Crystal, Space group, System, Method, "Γ_4ph/Γ_total of heat-carrying phonons at 300 K (r2SCAN, BTE) [%]", "Phonon mean-free-path at a normalised accumulated thermal conductivity of 0.5 at 300 K (Peierls–Boltzmann equation, r²SCAN) [nm]"
Sc2SiS, "R-3m, No. 166", "temperature: 300, grain: 20", r2SCAN, 8.8, 25.2
CoMnSe2, "I-42d, No. 122", temperature: 300, r2SCAN, 17.6, 148.2